First-principles data

| Crystal | Space group | System | Method | Tensile surface stress averaged over directions [N/m] |
|---|---|---|---|---|
| HoPdGa | Pnma, #62 | (001) surface plane, outermost layer Ga, subsurface Pd | r²SCAN | 0.9 |
| Sr3CaGe2 | Ibam | (010) surface, ending in Sr over Ge | r²SCAN | 0.9 |
| LuCuIn | P-62m | (10-10) surface, ending in half a plane of LuCuIn over In | r²SCAN | 0.9 |
| Zr2CN | P4/mmm | (110) surface, ending in Zr2CN over Zr2CN | r²SCAN | 3.0 |
| BaSbSe2F | P-1, #2 | (011) surface plane, outermost layer Ba, subsurface Se | r2SCAN+rVV10 | 0.1 |
| PdIn | Pm-3m, #221 | (100) surface plane, outermost layer half a plane of Pd, subsurface In | r²SCAN | 0.3 |
| η-Fe5Si3 | - | (10-10) surface plane, outermost layer Si, subsurface Fe | r²SCAN | 3.7 |
| C7H8CuIN2O | P-1, #2 | (010) surface plane, outermost layer H (out of CH), subsurface 2 H, C, H, CO, C, CNH2, C, C (out of CH) and CH | r2SCAN+rVV10 | 0.0 |
| Mg3Au | P63/mmc, #194 | (10-11) surface plane, outermost layer Mg, subsurface 2 Mg | r²SCAN | 0.5 |
| MgNi2O3(O2) | Cmcm, #63 | (021) surface plane, outermost layer half a plane of Ni, subsurface half a plane of Mg, half a plane of O, half a plane of O, half a plane of O, half a plane of O, half a plane of Mg, half a plane of Ni and O | r²SCAN | -0.1 |
| BiTiTaO6 | P-31c | (0001) surface, ending in half a plane of Bi over 3 O | r²SCAN | -0.9 |
| ScB4 | P4/mbm, #127 | (110) surface plane, outermost layer half a plane of Sc2B2, subsurface B | r²SCAN | 0.3 |